According to PBEsol+DMFT, Zr$_2$TiVS$_8$ (P$\bar{3}$m1) (pressure: 1 GPa) has an electronic heat capacity coefficient γ of 40.69 mJ/(mol K²).